crystal  space group  system  method  remark  result
Ni5ZnAl2  I4/mmm  -  r²SCAN  -  Vzz at the Zn nucleus 1.09 ×10²¹ V/m²; quadrupole asymmetry parameter for zinc 0.00; unsigned quadrupole coupling constant (QCC) of Zn 3.20 MHz; highest zero-field quadrupole resonance frequency of the Zn nuclei 0.961 MHz; Vzz at the Al nucleus -0.07 ×10²¹ V/m²; quadrupole asymmetry parameter for aluminum 0.00
trigonal NbTaZn4O9  P3c1, #158  -  PET-OMat-S (machine-learned potential)  without LO-TO splitting  ω_max(Γ) 776 cm⁻¹
orthorhombic PbRb2Cl4  Pbam, #55  -  r²SCAN + SOC  -  valence-band spin-splitting energy 0.00 meV; valence-band spin-splitting coefficient α 0.00 eV Å; SOC-induced conduction-band spin splitting 0.00 meV; conduction-band spin-splitting constant α 0.00 eV Å
MnRhTiS4  Cm  at 300 K  r²SCAN  metallic, and in good metals electrons carry most of the heat; the lattice part leaves out scattering by electrons, so may be too high  lattice thermal conductivity (kL) 2.2 W m⁻¹ K⁻¹; isotopically pure κph 2.2 W m⁻¹ K⁻¹; κL at 100 nm grain size 1.8 W m⁻¹ K⁻¹; lattice contribution to the thermal diffusivity 1.0 mm²/s; CV/V 2.18 MJ/(m³ K); Cv-weighted anharmonic phonon linewidth as % of frequency 3.7
cubic ZnCuNiZr  F-43m, #216  -  r²SCAN-L  -  enthalpy of formation -0.3 eV per atom
GaCr4S8  F-43m  (111) surface, ending in Cr over 3 S and, on the other side, ending in Ga over 4 S  r²SCAN  -  mean E_surf 0.64 J/m^2; mean surface stress (fxx + fyy)/2 (tension positive) 0.2 N/m
tetragonal GaPt2Zr2Sb  I-42d, #122  under an applied pressure of 1 GPa  HSE  -  cell volume per atom 20 Å³ per atom
crystalline HfNbC2/a-ZrO2, with 4.5 O/nm² at the interface  -  -  r²SCAN with HSE06 band edges  a learned potential made the glass; doubtful  p-type Schottky barrier height 4.168 eV